Simulation summary

| Formula | Space group | System | experiment | Method | Remark | Result |
|---|---|---|---|---|---|---|
| (CH3NH3)2NaRuBr6 | C2/m | - | - | r²SCAN+rVV10 | - | density of states effective mass for electrons 3.2 mₑ; CB effective density of states at 300 K 1.5e+20 cm^-3; energy separation to the next conduction band of the same spin 1.31 eV; energy separation to the opposite-spin conduction band minimum 1.02 eV; hole effective mass mp* 3.8 mₑ; hole DOS effective mass 3.0 mₑ |
| Ba-Sc-Pd compound BaScPd2 | P4/mmm | - | - | DFT (r2SCAN) | - | resistivity × MFP, worst axis 25.0 ×10⁻¹⁶ Ω m² |
| P4/nmm HfSiS(001) on P-43m Cu3VS4(100) | - | - | - | r²SCAN+rVV10 | - | shortest distance across the interface 2.36 Å |
| V-Ni-Sn compound VNi14Sn | P4/mmm | - | - | DFT (r2SCAN) | - | resistivity × MFP, worst axis 18.0 ×10⁻¹⁶ Ω m²; transport spin polarization Pt 28 % |
| tin telluride | P3m1 | - | - | DFT (LDA) | - | electronic DOS in a window of about ±0.2 eV centered on the Fermi energy 0.223 states/eV per atom; average Fermi velocity 7.624 10⁵ m/s |
| Nb6WPd | I4/mmm | - | - | DFT (r2SCAN) | - | E_f -0.1 eV atom⁻¹ |
| rubidium tin oxide Rb2Sn2O3 | R-3m | hole carriers | - | HSE06 + spin-orbit coupling | - | thermoelectric power at 300 K and a carrier density of 1e+18 cm⁻³ 320 μV K⁻¹; thermoelectric power at 300 K and a carrier density of 1e+19 cm⁻³ 142 μV K⁻¹; thermoelectric power at 300 K and a carrier density of 1e+20 cm⁻³ 41 μV K⁻¹ |
| Fm-3m TaC(100) on I4/mmm In(110) | - | - | - | r²SCAN+rVV10 | - | W_sep 1.11 J/m2; shortest distance across the interface 2.66 Å; junction contact potential -0.42 eV |
| FeNi5Pt6 | Cmmm | - | - | DFT (r2SCAN) | - | Js 0.75 T; spin polarization at EF -61 % |
| manganese silicon telluride | P-31c | - | - | r²SCAN+rVV10 | - | mn* parallel to the (001) plane 0.36 mₑ; electron effective mass me* along the c direction 0.80 mₑ |
| barium plutonium chloride BaPuCl5 | C2/c | - | - | r²SCAN+U | - | energy above the convex hull 86 meV/atom; ρ 3.49 g/cm3 |
| PdAs2 | C2/c | - | PdAs2 (pyrite, Pa-3): density = 7.935 g/cm³ (298 K) | DFT (r2SCAN) | - | energy above the convex hull 14 meV/atom; crystal binding energy relative to isolated atoms 3.61 eV atom⁻¹; ρ 7.12 g/cm3 |
| calcium silver germanide CaAg6Ge2 | P4/mmm | (001) in-plane biaxial strain of +1% | - | DFT (r2SCAN) | - | lattice strain perpendicular to the (001) planes -1.139 % |
| V3O6(AsO4) | P-1 | - | - | r²SCAN+U | - | shear elastic modulus 14 GPa; Young's modulus 35 GPa |
| Ca-Ni-Ir-Ga compound Ca2NiIr3Ga4 | P-4m2 | - | - | DFT (r2SCAN) | - | ε′(633 nm) -8.6; imaginary part of the dielectric function at 633 nm 23 |
| CmVO4 | P21/c | - | - | r²SCAN+U | - | largest atom-resolved magnetic moment 6.50 μ_B; Js 0.00 T; ferromagnetic stabilization energy relative to the lowest competing magnetic order -1 meV per magnetic atom |
| ordered Cu3Ga0.75Al0.25 | P4/mmm | - | - | DFT (r2SCAN) | - | bulk modulus B 150 GPa |
| Ca3AuSn3Ge2 | P-62m | - | - | DFT (r2SCAN) | - | principal component of the electric field gradient at the germanium site -14.9 ×10²¹ V/m²; asymmetry parameter of the electric field gradient at Ge 0.00; magnitude of CQ(Ge) 70.4 MHz; frequency of the uppermost Ge NQR line 11.7 MHz |
| Na3CdSbSe4 | P21/c | - | - | r²SCAN + spin-orbit coupling | - | hole-band spin splitting 0.00 meV; k-linear spin-splitting coefficient of the valence band 0.00 eV Å; conduction-band spin splitting 0.00 meV; spin-splitting coefficient α for conduction electrons 0.00 eV Å |
| CaAu5 deposited on Ge(110) | - | - | - | DFT (r2SCAN) | - | energy per unit interface area 0.33 J/m2 |
| zirconium tin carbide Zr5Sn3C | P63/mcm | - | - | DFT (r2SCAN) | - | resistivity × MFP, worst axis 31.7 ×10⁻¹⁶ Ω m² |
| Ca3WO6(10-1) [P21/c]/HgCdTe2(100) [P-4m2] [zincblende (110)] interface | - | - | - | r²SCAN+rVV10 with HSE06 band edges | - | valence band offset ΔEv (positive if lower in the substrate) -2.76 eV; conduction band offset ΔEc (positive if lower in the substrate) 1.42 eV |
| Fm-3m Ni(100) on P21 HfZrO4(001) [ferroelectric hafnia (100)] | - | - | - | r²SCAN+rVV10 with HSE06 band edges | this method failed a lab check: a barrier's change between two metals on one substrate | electron injection barrier 1.55 eV; hole injection barrier 4.17 eV |
| cobalt tin boride Co10SnB3 | Fm-3m | - | - | DFT (r2SCAN) | - | net magnetization 0.8 μB per atom |
| YTlSSe | P-6m2 | - | - | DFT (r2SCAN) | - | static k value 22 |
| yttrium scandium copper germanide YScCu2Ge2 | P-3m1 | - | - | DFT (r2SCAN) | - | average Bader volume per Y atom 15.8 Å³; average Bader volume per Sc atom 11.0 Å³; average Bader volume per Cu atom 16.2 Å³; average Bader volume per Ge atom 23.5 Å³ |
| Sr-Pd-In compound SrPd2In5 | Immm | - | - | DFT (r2SCAN) | - | E_f -0.6 eV atom⁻¹ |
| Zr-Pd-Cu compound Zr2PdCu2 | P4/mbm | - | - | DFT (r2SCAN) | - | unscreened intraband plasma energy 3.65 eV; minimum Drude plasma frequency over polarization directions 3.00 eV; lowest plasmon frequency 14.59 eV; Q_LSP (−ε′/ε″) at 633 nm 0.07; percentage of solar radiation absorbed by an opaque slab 45 %; VLT (10 nm film) 33 % |
| chromium tungsten fluoride Cr2WF8 | P-1 | - | - | r²SCAN+U | - | energy above the convex hull 191 meV/atom; ρ 5.10 g/cm3 |
| film of Hf5Si3(10-10) [P63/mcm] on SnTe(110) [Fm-3m] | - | - | - | r²SCAN+rVV10 | - | shortest distance across the interface 2.66 Å; interface dipole potential step ΔV -0.57 eV |
| Sr3Ga2O6 | I4/mmm | Sr vacancy, site 4e at 0 0 0.18 | - | r²SCAN with HSE06 band edges | further charges may be stable | PL band width W(300 K) for electron capture by the -1 state 0.56 eV |
| C2H7N7 | Pnma | - | - | r²SCAN+rVV10 | - | ratio of bulk modulus to shear modulus 2.41; speed of sound (longitudinal) 4.04 km s⁻¹; shear wave velocity 2.09 km s⁻¹; Debye-averaged speed of sound 2.34 km s⁻¹; Debye temperature θD 328 K; minimum lattice thermal conductivity 1.0 W/(m·K) |